Calculated properties

Rb₂LaThS₄ [P2/m]
functional: r²SCAN+rVV10
plasma frequency ω_p: 2.19 eV
rms band velocity at the Fermi level: 3.19 ×10⁵ m/s
electrical resistivity times electron MFP: 33.8 ×10⁻¹⁶ Ω m²
ω_p,min: 1.86 eV
ω_p,max: 2.41 eV
best-axis ρλ: 29.1 ×10⁻¹⁶ Ω m²

CaPd₄ZnSn₂ [R-3m]
functional: DFT-r2SCAN
avg. Bader charge (Ca): 1.41 e
avg. Bader charge (Pd): -0.67 e
avg. Bader charge (Zn): 0.53 e
avg. Bader charge (Sn): 0.38 e